Computed values

r²SCAN+rVV10 run on NiSe4 (P2/m, no. 10) finished: mean atomic volume = 22 Å^3/atom